Y3Hg2Ga4Ge2 (P-3m1) | DFT (r2SCAN) | total spin moment per formula unit 0.00 μB
SiO2 (silicon(IV) oxide) (I41/amd) | DFT (r2SCAN) | total spin moment per formula unit 0.00 μB
CaMnBeP2 (P21/m) | DFT (r2SCAN) | total spin moment per formula unit 0.00 μB
Li2Fe(SO4)2 (P21/c) | r²SCAN+U | total spin moment per formula unit 0.00 μB
Zr2TiIn (P4/mmm) | DFT-PBE | total spin moment per formula unit 0.00 μB
RhCoNi2Al4 (Amm2) | DFT-PBEsol | total spin moment per formula unit 0.33 μB
MgCo8CdB8 (P2/c) | DFT (r2SCAN) | total spin moment per formula unit 0.00 μB
EuAg2GeSi (I4mm) | DFT-PBEsol (remark: another spin order may be lower) | total spin moment per formula unit 6.76 μB